Simulation summary

Q: What does r²SCAN give for orthorhombic Ba3FeWN5 (Pmma)?
A: The volume of the conventional unit cell (20 atoms) is 401.0 Å³ and the volume per atom is 20.05 Å³.

Task: estimate the GGA-PBE result for monoclinic Ca2FeN2 (C2/m).
Answer: unit-cell volume (20 atoms) 312.8 Å³

Q: What does HSE give for monoclinic PbSn5Te6 (C2/m)?
A: The conventional cell volume (Z = 2) is 781.0 Å³.

Q: What does r2SCAN+rVV10 give for hexagonal Na2Hg3In (P-6m2)?
A: The conventional cell volume is 141.5 Å³ and the number of formula units Z is 1.

Q: What does GGA-PBEsol give for Mg2Pd (Fm-3m)?
A: The cell volume V is 244.1 Å³ and the number of formula units Z is 4.

Task: estimate the r2SCAN+rVV10 result for orthorhombic PuBr3Cl (Imma).
Answer: conventional cell volume (20 atoms) 662.0 Å³

Task: estimate the MACE-MPA-0 (machine-learned potential) result for orthorhombic iron platinum (Imm2).
Answer: unit cell volume 225.9 Å³, number of atoms in the cell 16 and volume per atom 14.12 Å³

Q: What does GGA-PBEsol give for SnSi5C6 (Cm)?
A: The cell volume V is 269.6 Å³ and the number of atoms in the cell is 24.